DFT results

Task: estimate the MACE-MPA-0+D3(BJ) (machine-learned potential) result for In4Se3S (space group R3m).
Answer: unit cell volume (hexagonal axes) 706.8 Å³, number of formula units Z 3 and volume per atom 29.45 Å³

Task: estimate the r2SCAN result for V2FeNi3Zn6 (space group I4mm) (remark: doubtful).
Answer: unit cell volume 302.6 Å³ and number of formula units Z 2